Calculated properties

| Formula | Symmetry | System | Functional | Result | experimental value |
|---|---|---|---|---|---|
| NiAs-type TiSe | - | - | DFT (r2SCAN) | convex hull distance ΔE_hull 34 meV per atom; energy of cohesion 4.85 eV atom⁻¹; DOS at E_F 0.57 per eV per atom; γ_bare 2.66 mJ/(mol K²); theoretical density 5.83 g cm⁻³ | - |
| D022 TiAl3 | No. 139 | - | DFT (r2SCAN) | phonon entropy S_ph(50 K) 2.0 J/(mol K); phonon entropy S_ph(100 K) 15.2 J/(mol K); phonon entropy S_ph(200 K) 54.0 J/(mol K); phonon entropy S_ph(298 K) 86.4 J/(mol K); phonon entropy S_ph(600 K) 151.2 J/(mol K); phonon entropy S_ph(1000 K) 200.8 J/(mol K) | standard entropy 94.56 J/(mol K) (298 K) |
| NiAu5 | C2/m | - | DFT (r2SCAN) | convex hull distance ΔE_hull 62 meV per atom; energy of cohesion 3.57 eV atom⁻¹; DOS at E_F 0.36 per eV per atom; γ_bare 5.10 mJ/(mol K²); theoretical density 17.55 g cm⁻³; formation enthalpy with spin-orbit coupling 0.054 eV atom⁻¹ | - |
| YSc3Al8 | R3m | - | DFT (r2SCAN) | convex hull distance ΔE_hull 7 meV per atom; energy of cohesion 4.28 eV atom⁻¹; DOS at E_F 0.57 per eV per atom; γ_bare 16.1 mJ/(mol K²); theoretical density 3.28 g cm⁻³ | - |
| calcium gold silicide CaAu2Si2 | No. 139 | - | DFT (r2SCAN) | convex hull distance ΔE_hull 0.0 meV per atom; energy of cohesion 4.16 eV atom⁻¹; DOS at E_F 0.26 per eV per atom; γ_bare 3.05 mJ/(mol K²); theoretical density 8.63 g cm⁻³; formation enthalpy with spin-orbit coupling -0.530 eV atom⁻¹ | - |
| YCu12 | I4/mmm | - | DFT (r2SCAN) | convex hull distance ΔE_hull 15 meV per atom; energy of cohesion 3.99 eV atom⁻¹; DOS at E_F 0.36 per eV per atom; γ_bare 10.9 mJ/(mol K²); theoretical density 8.43 g cm⁻³ | - |
| Ca-Mg-Ag compound CaMg6Ag6 | No. 71 | - | DFT (r2SCAN) | convex hull distance ΔE_hull 49 meV per atom; energy of cohesion 2.45 eV atom⁻¹; DOS at E_F 0.40 per eV per atom; γ_bare 12.1 mJ/(mol K²); theoretical density 5.28 g cm⁻³ | - |
| La-Pd-Sn compound La4PdSn | No. 11 | - | DFT (r2SCAN) | convex hull distance ΔE_hull 72 meV per atom; energy of cohesion 4.44 eV atom⁻¹; DOS at E_F 1.04 per eV per atom; γ_bare 14.76 mJ/(mol K²); theoretical density 7.04 g cm⁻³; formation enthalpy with spin-orbit coupling -0.594 eV atom⁻¹ | - |
| strontium germanide Sr7Ge6 | No. 62 | - | DFT (r2SCAN) | convex hull distance ΔE_hull 9 meV per atom; energy of cohesion 3.45 eV atom⁻¹; DOS at E_F 0.38 per eV per atom; γ_bare 11.6 mJ/(mol K²); theoretical density 4.41 g cm⁻³ | - |
| Fe-Ir-Rh compound FeIr2Rh | No. 119 | - | PBEsol+DMFT | γ 42.52 mJ/(mol K²) | - |
| Ti3Au | Pm-3n | on the lattice of Zr3Au | PBEsol+DMFT | γ 18.488 mJ/(mol K²) | - |
| La-Mn-Ga compound La2MnGa6 | No. 225 | - | DFT (r2SCAN) | convex hull distance ΔE_hull 5 meV per atom; energy of cohesion 3.75 eV atom⁻¹; DOS at E_F 0.34 per eV per atom; γ_bare 7.11 mJ/(mol K²); theoretical density 6.78 g cm⁻³ | - |
| LaMoAl4 | Pmma | - | PBEsol+DMFT | γ 8.670 mJ/(mol K²) | - |
| Pd-In compound Pd3In7 | No. 229 | - | DFT (r2SCAN) | convex hull distance ΔE_hull 0.0 meV per atom; energy of cohesion 3.37 eV atom⁻¹; DOS at E_F 0.17 per eV per atom; γ_bare 3.9 mJ/(mol K²); theoretical density 8.69 g cm⁻³ | - |
| potassium manganese oxide K2MnO4 | No. 62 | - | r2SCAN+U | phonon entropy S_ph(50 K) 25.2 J/(mol K); phonon entropy S_ph(100 K) 72.8 J/(mol K); phonon entropy S_ph(200 K) 145.6 J/(mol K); phonon entropy S_ph(298 K) 198.1 J/(mol K); phonon entropy S_ph(600 K) 303.8 J/(mol K); phonon entropy S_ph(1000 K) 388.5 J/(mol K) | - |
| Ti-Pt-Co compound Ti3PtCo2 | No. 123 | - | PBEsol+DMFT | γ 28.428 mJ/(mol K²) | - |